DFT results

Crystal  Symmetry  System  Functional  Remark  Result
ZrSi2 on Ga2AsP(110)  -  -  r²SCAN  -  interface energy 0.64 J m⁻²
Hg2P3Cl  C2/c  (11-1) surface, ending in Hg over Cl, from the bulk band edges  HSE06  -  CBM depth below vacuum 4.29 eV
Al2IrO6  P42/mnm  -  r²SCAN  may be too low, without LO-TO splitting  phonon cut-off frequency ν_max 826 cm⁻¹
Tl2Np3TeO12  P-1, triclinic  -  r²SCAN+U  -  total spin moment M_spin with spin–orbit coupling (SOC) 2.80 μB per formula unit
ordered Mg0.25Zn0.75S0.5Se0.5  R3m, rhombohedral  -0.5% axial strain in the [0001] direction  r²SCAN  -  cell volume per atom 21.9 Å³ per atom
NbGaSb  P4/nmm, tetragonal  -  r²SCAN  -  avg. Bader charge (Nb) 0.90 e; avg. Bader charge (Ga) -0.32 e; avg. Bader charge (Sb) -0.58 e
Ca3Pd2Ge4  C2/m  -  r²SCAN  -  shortest Pd–Ge distance 2.48 Å; shortest Ca–Ge distance 3.05 Å
RbHgPdF6  C2, monoclinic  -  r²SCAN  -  modulus of the Pd atomic spin moment with SO coupling 0.61 μB; total spin moment M_spin with spin–orbit coupling (SOC) 1.00 μB per formula unit
Si2N2O(110) covered by Mo(110)  -  -  r²SCAN+rVV10 with HSE06 band edges  -  Schottky barrier Φn 3.72 eV
K3Tc4O12  Im-3m, cubic  -  r²SCAN+rVV10  -  formation energy from the elements -1.78 eV/atom
SnPO3Cl3 (001) surface  C2/m, monoclinic  -  r²SCAN  -  VBM depth below vacuum 8.21 eV
La3Au4Ge4  Immm, orthorhombic  -  r²SCAN  -  CIE 1976 lightness 75; color coordinate a* 1; CIELAB b* 2; chroma C* 2
BSeF  P3m1, trigonal  at T = 300 K  r²SCAN+rVV10  -  frequency at which the normalised accumulated lattice thermal conductivity for 100 nm crystallites reaches 50% 92 cm⁻¹; frequency at which the normalised accumulated lattice thermal conductivity for 100 nm crystallites reaches 90% 172 cm⁻¹
Hg3ZrS2Cl6  P-3m1, trigonal  -  r²SCAN+rVV10  -  avg. Bader charge (Hg) 0.71 e; avg. Bader charge (Zr) 2.45 e; avg. Bader charge (S) -0.36 e; avg. Bader charge (Cl) -0.65 e
Cu2HfRuS5  I-4, tetragonal  -  r²SCAN+rVV10  -  formation energy from the elements -0.85 eV/atom
K2CdBr3Cl  Immm, orthorhombic  -  r²SCAN+rVV10  -  theoretical minimum direct band gap 3.44 eV